Simulation summary

According to r2SCAN, Zr4ZnSnC2 in P-6m2 has an electrons per atom (filled shells, Sn 5p) of 2.8, a band centre from the Fermi level (filled shells, Sn 5p) of -2.89 eV, an electrons per atom (filled shells, C 2p) of 3.3 and a band centre from the Fermi level (filled shells, C 2p) of -3.16 eV.
According to r2SCAN, Rh4SiSb3 in Pm has an interband ε2 (0.5 eV) of 22, an interband ε2 (0.75 eV) of 13, an interband ε2 (1 eV) of 14, an interband ε2 (1.25 eV) of 17, an interband ε2 (1.5 eV) of 18 and an interband ε2 (2 eV) of 22.